formula; space group; system; functional; midgap formation energy [eV]
cubic potassium lithium gallium fluoride K2LiGaF6; Fm-3m, No. 225; Ga interstitial (Ga_i), in the growth that favours it most; r2SCAN with HSE06 band edges; 1.82